We ran r2SCAN+D4 on As4S7 (space group P-1) and found that its volume of the unit cell (Z = 2) is 605.9 Å³.
When cinnabar HgTe is calculated with rev-vdW-DF2, the volume of the unit cell is 187.5 Å³, the number of formula units Z is 3 and the volume per atom is 31.26 Å³.
When Cs5AuO2Te (space group P4/mmm) is calculated with DFT (LDA), the volume of the unit cell (Z = 1) is 321.5 Å³.
We ran DFT-r2SCAN on TaVN (space group P4/nmm) and found that its volume of the unit cell is 69.12 Å³, its number of formula units Z is 2 and its volume per atom is 11.52 Å³.
When BaRhGe3 (space group I4mm) is calculated with DFT-r2SCAN, the volume of the unit cell is 212.1 Å³ and the number of atoms in the cell is 10.
When Cs3TaNb2O6F6 (space group Pc) is calculated with DFT-r2SCAN, the volume of the unit cell is 609.5 Å³ and the number of formula units Z is 2.
We ran r2SCAN+rVV10 on KSi4(SeH)3Se7 (space group R3) and found that its volume of the unit cell (hexagonal axes, Z = 3) is 1556 Å³.
When Zn6S2TeSe3 (space group P1) is calculated with DFT-r2SCAN, the volume of the unit cell (12 atoms) is 269.9 Å³.
We ran DFT-r2SCAN on HgCdO2 (space group C2/m) and found that its volume of the unit cell (8 atoms) is 129.9 Å³.
We ran r2SCAN+rVV10 on K2S2O5 (space group P2_1/m) and found that its volume of the unit cell (Z = 2) is 304.6 Å³ and its volume per atom is 16.92 Å³.
When Zr2Zn2InGa (space group P-6m2) is calculated with DFT-r2SCAN, the volume of the unit cell is 109.8 Å³ and the number of formula units Z is 1.
When FrK2Ag3Sb2 (space group R-3m) is calculated with DFT-r2SCAN, the volume of the unit cell (hexagonal axes) is 799.8 Å³, the number of formula units Z is 3 and the volume per atom is 33.33 Å³.